Calculated properties

Compound  Space group  Case  Theory  Result  expt.
BaNiIrO6  P312  -  r2SCAN+U  constant-volume heat capacity (Cv, 50 K) 33.3 J/(mol K); constant-volume heat capacity (Cv, 100 K) 69.3 J/(mol K); constant-volume heat capacity (Cv, 200 K) 129.6 J/(mol K); constant-volume heat capacity (Cv, 298 K) 167.4 J/(mol K); constant-volume heat capacity (Cv, 600 K) 207.0 J/(mol K); constant-volume heat capacity (Cv, 1000 K) 217.8 J/(mol K)  -
Y2Mg3Pd4  P-3m1  -  r²SCAN  energy above the convex hull 78 meV/atom; cohesive energy (E_coh) 3.98 eV atom⁻¹; N(E_F) 0.51 per eV per atom; γ_band 10.71 mJ/(mol K²); crystallographic density D_x 6.48 g/cm3  -
Pd2Pt2Si  Cmmm  -  PBEsol+DMFT  electronic specific-heat coefficient γ 5.825 mJ/(mol K²)  -
Cu2Si  Immm  -  PBEsol  lowest optical phonon frequency at Γ (imaginary shown as negative) 145.2 1/cm; directionally averaged linear coefficient of thermal expansion (CTE) at 300 K 18.01 ×10⁻⁶ K⁻¹; thermodynamic Grüneisen parameter γ_th at 300 K 2.483; heat capacity C_p at 300 K 73.05 J/(mol K); S_298.15 94.02 J/(mol K)  -
Co2Cu2GaSb  P-6m2  -  PBEsol+DMFT  electronic specific-heat coefficient γ 15.474 mJ/(mol K²)  -
La8Ru3Ir2  C2/m  -  r²SCAN  energy above the convex hull 36 meV/atom; cohesive energy (E_coh) 5.40 eV atom⁻¹; N(E_F) 0.34 per eV per atom; γ_band 10.3 mJ/(mol K²); crystallographic density D_x 7.64 g/cm3; spin-orbit-corrected formation energy per atom -0.420 eV atom⁻¹  -
MgPd4Au3  I4/mmm  -  r²SCAN  energy above the convex hull 11 meV/atom; cohesive energy (E_coh) 3.87 eV atom⁻¹; N(E_F) 0.35 per eV per atom; γ_band 6.48 mJ/(mol K²); crystallographic density D_x 13.54 g/cm3; spin-orbit-corrected formation energy per atom -0.334 eV atom⁻¹  -
Rh2In3  -  (0001) surface slab, ~11 Å thick, outermost In replaced by Al  PBEsol+DMFT  electronic specific-heat coefficient γ 5.940 mJ/(mol K²)  -
Ta6Co16Si7  Fm-3m  -  r²SCAN  constant-volume heat capacity (Cv, 50 K) 104 J/(mol K); constant-volume heat capacity (Cv, 100 K) 322 J/(mol K); constant-volume heat capacity (Cv, 200 K) 551 J/(mol K); constant-volume heat capacity (Cv, 298 K) 635 J/(mol K); constant-volume heat capacity (Cv, 600 K) 699 J/(mol K); constant-volume heat capacity (Cv, 1000 K) 713 J/(mol K)  -
Pd3SnTe  Pmc2_1  -  r²SCAN  energy above the convex hull 91 meV/atom; cohesive energy (E_coh) 3.94 eV atom⁻¹; N(E_F) 0.45 per eV per atom; γ_band 5.30 mJ/(mol K²); crystallographic density D_x 9.30 g/cm3; spin-orbit-corrected formation energy per atom -0.366 eV atom⁻¹  -
Zr2NiAsP  P6_3/mmc  (11-20) face, 3.8 Å thin film  PBEsol+DMFT  electronic specific-heat coefficient γ 10.195 mJ/(mol K²)  -
La2IrAuC  P4/mmm  -  r²SCAN  energy above the convex hull 0.0 meV/atom; cohesive energy (E_coh) 5.93 eV atom⁻¹; N(E_F) 0.41 per eV per atom; γ_band 4.80 mJ/(mol K²); crystallographic density D_x 10.1 g/cm3; spin-orbit-corrected formation energy per atom -0.723 eV atom⁻¹  -
Ca3Pd2Ag7  R-3m  -  r²SCAN  energy above the convex hull 53 meV/atom; cohesive energy (E_coh) 3.17 eV atom⁻¹; N(E_F) 0.42 per eV per atom; γ_band 11.9 mJ/(mol K²); crystallographic density D_x 7.33 g/cm3  -
FeP3  Im-3  -  r²SCAN  energy above the convex hull 96 meV/atom; cohesive energy (E_coh) 3.99 eV atom⁻¹; N(E_F) 0.17 per eV per atom; γ_band 1.56 mJ/(mol K²); crystallographic density D_x 4.19 g/cm3  -
CaAl2O4  P21  -  r2SCAN, harmonic, at constant volume  r²SCAN-calculated harmonic lattice heat capacity C_v at 298 K 119.7 J/(mol K)  CaAl2O4 (P21/c): heat capacity 120.8 J/(mol K) (298.15 K)
ZrNb2V9  R-3m  -  r²SCAN  energy above the convex hull 104 meV/atom; cohesive energy (E_coh) 4.98 eV atom⁻¹; N(E_F) 1.16 per eV per atom; γ_band 32.8 mJ/(mol K²); crystallographic density D_x 6.65 g/cm3  -